{"compound": "CaSe(100)/tetragonal ZrO2(001) interface", "method": "r2SCAN+rVV10", "work per unit area to separate the interface into two free surfaces [J m-2]": 0.490, "shortest interfacial contact distance [Å]": 2.54, "dipole-induced potential shift at the interface [eV]": -0.373}
{"compound": "LiBa3OsO6", "space_group": "R-3c, #167", "method": "HSE", "calculated band gap [eV]": 2.76}
{"compound": "Bi4As2Se3", "space_group": "P-3m1, #164", "system": "+1.5% strain applied along the [1-100] axis", "method": "HSE06+D3", "calculated smallest direct gap [eV]": 0.707, "E_strained − E_unstrained [meV per atom]": 1.564, "σ (uniaxial, tension positive) [GPa]": 1.213}
{"compound": "MnPSe3", "space_group": "R-3, #148", "method": "r2SCAN+rVV10", "root-mean-square displacement of Mn along one axis at 298 K [Å]": 0.131, "root-mean-square displacement of P along one axis at 298 K [Å]": 0.101, "root-mean-square displacement of Se along one axis at 298 K [Å]": 0.114}
{"compound": "ZrPdZn2", "space_group": "F-43m, #216", "method": "r²SCAN", "interband ε2 at 3 eV": 11, "interband ε2 at 5 eV": 15}
{"compound": "MgIn5", "space_group": "P4/mmm, #123", "method": "r²SCAN", "intraband plasma frequency [eV]": 8.28, "vF,rms [×10⁵ m/s]": 12.9, "λ × ρ0 [×10⁻¹⁶ Ω m²]": 9.80, "lowest free-carrier plasma energy [eV]": 7.78, "plasma frequency along the direction where it is highest [eV]": 8.52, "product of bulk resistivity and mean free path (ρ0λ) along the optimal axis [×10⁻¹⁶ Ω m²]": 9.31}
{"compound": "tetragonal scheelite BiVO4", "system": "+0.8% equibiaxial strain in (001)", "method": "r2SCAN+SOC", "electron band mass [m_0]": 1.21}
{"compound": "TiTaNb4N6", "space_group": "P-6m2, #187", "method": "r²SCAN", "mean atomic volume [Å3/atom]": 10.5}
{"compound": "Au3Ga2Sn", "space_group": "Pmma, #51", "method": "r²SCAN", "maximum ρλ over the transport axes [×10⁻¹⁶ Ω m²]": 22.6}
{"compound": "SrAgIn2", "space_group": "R3m, #160", "method": "r²SCAN", "C_abs/V of a small sphere in water (400–700 nm) [μm²/μm³]": 20, "C_abs/V of a small sphere in water (700–1350 nm) [μm²/μm³]": 6.3}
{"compound": "Be2Ge2AsP3", "space_group": "C2, #5", "method": "r²SCAN", "per cent change in a-axis length for a unit-cell volume change of 1 per cent": 0.33, "per cent change in b-axis length for a unit-cell volume change of 1 per cent": 0.33, "percent change in lattice parameter c per 1% change in volume": 0.34}
{"compound": "Zn2B2O5", "space_group": "P-1, #2", "method": "r²SCAN", "electron polaron coupling constant α": 2.41, "electron polaron binding energy Ep [meV]": 143, "electron-polaron mass m_pol [m_0]": 0.71, "⟨ħω_LO⟩ [meV]": 57}
{"compound": "YScInGa", "space_group": "F-43m, #216", "method": "r²SCAN", "interband ε2 at 3 eV": 16, "interband ε2 at 5 eV": 8.7}
{"compound": "K2MnCr2Se6", "space_group": "C2/m, #12", "method": "r2SCAN+rVV10", "me* (5° from [001]) [m_0]": 1.7, "effective electron mass m*e (⊥ to that direction) [m_0]": 0.95}
{"compound": "Tl4PbTe3", "space_group": "I4/mcm", "method": "r2SCAN+rVV10", "ρ [g/cm^3]": 9.04, "energy above the convex hull of competing phases [meV per atom]": -15, "cohesive energy per atom [eV atom⁻¹]": 2.90, "expt.": "density 9.07 g/cm³ (tetragonal, experimental density)"}
{"compound": "amorphous HfSiO4", "system": "interstitial C", "method": "HSE", "remark": "this method missed its lab check; a learned potential made the glass; often inside a band", "σ[ε_vert(0→-1) − E_VBM] over sites [eV]": 0.25}
{"compound": "HfZrSn2Se8", "space_group": "I-4m2, #119", "method": "MACE-MPA-0 (machine-learned potential)", "min. optical phonon freq. at Γ (imag. as negative) [cm^-1]": -40.11}
{"compound": "Ba5Al5Sn", "space_group": "P-6m2", "method": "r²SCAN", "ħω_p [eV]": 2.3, "Fermi-surface rms of the electron group velocity [×10⁶ m/s]": 0.52, "ħω_ln [meV]": 10, "α²F(ω)/ω-weighted RMS phonon energy [meV]": 16, "λ⟨(ħω)²⟩ [meV²]": 75, "phonon energy at which the cumulative electron-phonon coupling λ(ω) reaches half its total [meV]": 10}
{"compound": "BaYCuS3", "space_group": "Cmcm, #63", "system": "T = 600 K", "method": "r²SCAN", "κL,a [W/m-K]": 1.6, "κph ∥ b [W/m-K]": 0.86, "phonon thermal conductivity parallel to c [W/m-K]": 1.1}
{"compound": "Rh3Pt5Zn4", "space_group": "P4/mmm, #123", "method": "r²SCAN", "ρ [g/cm^3]": 15.12, "energy above the convex hull of competing phases [meV per atom]": 23, "cohesive energy per atom [eV atom⁻¹]": 4.63, "electronic density of states at the Fermi level N(EF) [per eV per atom]": 0.57}
{"compound": "Tl2MnCl3F", "space_group": "Immm, #71", "method": "r2SCAN+U+rVV10", "electron band mass [m_0]": 0.44}
{"compound": "C10H6Cl2N2S2", "space_group": "P-1, #2", "method": "r2SCAN+D3(BJ)", "electron band mass [m_0]": 0.93}
{"compound": "PbPuV2O8", "space_group": "C2/m, #12", "method": "r²SCAN", "valence band effective density of states Nv at 300 K [cm^-3]": 5.3e+20, "valence-band separation Ev1 − Ev2 within the VBM spin channel [eV]": 0.18, "separation of the valence-band edges of the two spin channels [eV]": 0.88}
{"compound": "MnIn3", "space_group": "P42/mnm, #136", "system": "double counting: fixed, kelvin: 600", "method": "r2SCAN+DMFT at 600 K with a fixed double counting", "smaller of the magnetic-ion shares of the valence and conduction band edge states in DMFT, taken as 0 when no gap exists or a wide band sets it [%]": 0.00}